First-principles data

According to r²SCAN, BaBC3N3 [R-3c] has a unit cell volume (hexagonal axes, Z = 6) of 747.8 Å³.

According to GGA-PBE, La2ScLuO6 [P3m1] has a unit cell volume (Z = 1) of 145.3 Å³ and a volume per atom of 14.53 Å³.

According to EAM (force field), fluorite-type copper dialuminide has a unit cell volume (12 atoms) of 204.2 Å³.

At the WC level, the La-Ni-Ag compound La2Ni2Ag [Cmmm] shows a unit cell volume of 209.9 Å³ and a number of formula units Z of 2.